Computed values

crystal	symmetry	method	remark	result
KMn3CuP3	P4/nmm	r²SCAN	-	conventional cell volume (16 atoms) 298.1 Å³; volume per atom 18.63 Å³
Pt4Cu3Al	C2/m	EAM (force field)	doubtful: it relaxed to a cell whose proportions differ from the given one's by over 8%	conventional cell volume 214.2 Å³; number of formula units Z 2
LaMgPdSi2	P4/nmm	r²SCAN	-	conventional cell volume 200.8 Å³; number of atoms in the cell 10
palladium thiophosphate	P-3m1	LDA	-	conventional cell volume (Z = 1) 281.1 Å³; volume per atom 21.62 Å³
Si7Ge5	Cm	PET-OMAD-S (machine-learned potential)	-	conventional cell volume 394.1 Å³; number of formula units Z 2
W2CoPt2Si4	P3m1	r²SCAN	-	conventional cell volume 141.7 Å³; number of atoms in the cell 9
InGa3PAs2Sb	P1	PBEsol	-	conventional cell volume 197.3 Å³; number of formula units Z 1; volume per atom 24.66 Å³
MoW3Cr9	R3m	PBEsol	-	conventional cell volume (hexagonal axes) 494.1 Å³; number of atoms in the cell 39
tungsten monophosphide	P63mc	PBE	-	conventional cell volume 65.58 Å³; number of formula units Z 2
TaWMo2As4	Pmm2	r²SCAN	-	conventional cell volume (Z = 1) 131.9 Å³
Sr2CoRuFe2Si4	C222	HSE06	-	conventional cell volume (20 atoms) 345.7 Å³
beta-cristobalite silicon(IV) oxide	I-42d	r²SCAN	-	conventional cell volume (12 atoms) 180.4 Å³; volume per atom 15.03 Å³
BaMgAsH	P3m1	HSE06	-	conventional cell volume (4 atoms) 89.44 Å³
HfZrS6	Pm	HSE06+D3(BJ)	-	conventional cell volume 155.9 Å³; number of formula units Z 1
Ce4Os7	P-3m1	r²SCAN	-	conventional cell volume (Z = 1) 217.0 Å³; volume per atom 19.73 Å³
ThAg2As2	P63/mmc	HSE06	-	conventional cell volume (Z = 2) 229.3 Å³
Ba2Os3O8	C2/m	PBEsol	-	conventional cell volume 387.3 Å³; number of atoms in the cell 26; volume per atom 14.90 Å³
Ag2TeF6	P42/mnm	r²SCAN	-	conventional cell volume (Z = 2) 308.9 Å³; volume per atom 17.16 Å³
Zr4CN3	Pm	r²SCAN+SOC	-	conventional cell volume (Z = 1) 111.3 Å³
Na2ScSbSeS3	Pm	PBEsol	-	conventional cell volume (Z = 1) 174.1 Å³
Fr2NbSeI5	I4mm	PBEsol	-	conventional cell volume (18 atoms) 729.1 Å³; volume per atom 40.51 Å³
α-magnesium dihydride	P42/mnm	PBE0	-	conventional cell volume (6 atoms) 60.36 Å³; volume per atom 10.06 Å³
ZrNi2In5	I4/mmm	PBEsol	-	conventional cell volume (Z = 2) 292.9 Å³; volume per atom 18.31 Å³
BaPbCr2O8	I-4	OFR2	-	conventional cell volume (Z = 2) 350.0 Å³; volume per atom 14.58 Å³
NbV2C2	R-3m	LDA	-	conventional cell volume (hexagonal axes, 15 atoms) 160.6 Å³
In3Ga2P2As3	Cm	r²SCAN	-	conventional cell volume (20 atoms) 499.3 Å³
B2PAs	Cm	r²SCAN	-	conventional cell volume (Z = 6) 303.4 Å³
aluminium thiophosphate	I222	r²SCAN+D3(BJ)	-	conventional cell volume 289.0 Å³; number of atoms in the cell 12
WNi14Ge	P4/mmm	r²SCAN	-	conventional cell volume (Z = 1) 175.2 Å³
NaO3Cl	P213	PBEsol	-	conventional cell volume 284.6 Å³; number of formula units Z 4
Sn4SSe2Te	I-4m2	r²SCAN	-	conventional cell volume (16 atoms) 448.0 Å³
ZnGeAsP	I212121	HSE06	-	conventional cell volume 342.2 Å³; number of formula units Z 4; volume per atom 21.39 Å³